* tetragonal YHfZn2 intermetallic [P4/mmm]: GAM density of states within about 0.4 eV of the Fermi level 0.689 states/eV per atom
* trigonal barium scandium zirconium oxide (Ba3Sc2ZrO9) [P-3m1]: vdW-DF-cx density of states within about 0.4 eV of the Fermi level 0.800 states/eV per atom
* YNi4Ga6 [P-6m2]: HSE06 density of states within about 0.4 eV of the Fermi level 0.292 states/eV per atom
* Pt2Pd3 [I4/mmm], Au substituting for Pd (next to 8 Pd and 4 Pt), 1 in 15: SOGGA density of states within about 0.4 eV of the Fermi level 1.619 states/eV per atom